Computed values

[r2SCAN] K3Na3ZnF8 (#166): number of 3p electrons per potassium atom in filled states = 6.0, potassium 3p band centre (filled states only, valence band top at zero) = -10.62 eV, number of 3d electrons per zinc atom in filled states = 10, zinc 3d band centre (filled states only, valence band top at zero) = -2.62 eV, number of 2p electrons per fluorine atom in filled states = 5.8, fluorine 2p band centre (filled states only, valence band top at zero) = -1.54 eV
[r2SCAN] TlAg2MnCl6 (#1): average spin moment m_s per Mn site including the moments it induces = 4.02 μB